Simulation summary

hexagonal BNaPt3 in P6/mmm, no. 191 was studied in r2SCAN (remark: metallic, and in good metals electrons carry most of the heat), where its Wiedemann–Franz estimate of κe at T = 300 K equals 92 W/(m K), its B/G equals 4.16, its longitudinal sound velocity equals 4.06 km s⁻¹, its transverse speed of sound equals 1.73 km s⁻¹, its average sound velocity equals 1.96 km s⁻¹, its characteristic Debye temperature Θ equals 237 K and its κ_min equals 0.69 W/(m K).
Within r2SCAN, tetragonal GeNiSn2Sr in I4mm, no. 107 (remark: metallic, and in good metals electrons carry most of the heat) is found to have a Wiedemann–Franz estimate of κe at T = 300 K of 31 W/(m K), a B/G of 1.90, a longitudinal sound velocity of 4.22 km s⁻¹, a transverse speed of sound of 2.35 km s⁻¹, an average sound velocity of 2.61 km s⁻¹, a characteristic Debye temperature Θ of 275 K and a κ_min of 0.62 W/(m K).